## Cs2F6KRb3 (C2/m)
r2SCAN shifted to the HSE06 gap results
direct absorption onset at α = 1 μm⁻¹: 7.71 eV
calculated E_onset − Eg: 0.27 eV
direct absorption onset at α = 10 μm⁻¹: 8.57 eV
coefficient of direct absorption for 589 nm light: 0.00 per μm
theoretical maximum power conversion efficiency of a 0.5 μm thick solar cell from direct absorption: 0.0 %

## BiCuSe3Sn(001) (P21/m), t_film = 8.8 Å
HSE06 results
surface EA: 3.8 eV

## CaCu2S2 (P-3m1), Cu_i
r2SCAN with HSE06 band edges results
number of unpaired electrons (q = +1): 0.00
number of unpaired electrons (q = 0): 1
number of unpaired electrons (q = -1): 0.00

## ordered SrAg3In0.5Ga0.5 (C2/m)
r2SCAN results
Ga 4s orbital occupancy per atom: 1.5
normalized first moment of the occupied Ga 4s projected density of states about EF: -6.52 eV
Ga 4p orbital occupancy per atom: 3.0
normalized first moment of the occupied Ga 4p projected density of states about EF: -2.26 eV

## Cs2RbHg2Br7 (I4/mmm)
r2SCAN+rVV10 results
Cs 5p orbital occupancy per atom: 6.0
band center ε_5p − E_VBM of occupied Cs states: -7.34 eV
Rb 4p orbital occupancy per atom: 6.0
band center ε_4p − E_VBM of occupied Rb states: -9.82 eV
Hg 5d orbital occupancy per atom: 10
band center ε_5d − E_VBM of occupied Hg states: -6.04 eV

## scheelite-type INaO4
r2SCAN results
phonon cutoff frequency: 873 cm^-1
maximum longitudinal phonon frequency at the Gamma point: 873 cm^-1
⟨ωph⟩: 342 cm^-1
θD (from mean phonon frequency): 656 K
max. phononic bandgap width: 414 cm^-1
vibrational energy at 0 K: 63.6 meV per atom

## amorphous Ta52Ba19Ti17Ge12 oxide
r2SCAN+rVV10 results
remark: a learned potential made the glass; this method failed its lab check; its conductivities tend to be low
Allen–Feldman (AF) thermal conductivity at T = 300 K: 0.602 W/(m·K)
thermal diffusivity at 300 K: 0.282 mm²/s

## CuIrMg2O6 (R3), V_Mg^{×} (site 1 of 2), 40 atoms per supercell
r2SCAN+SOC results
DOS near EF (about ±0.4 eV): 0.526 states/eV per atom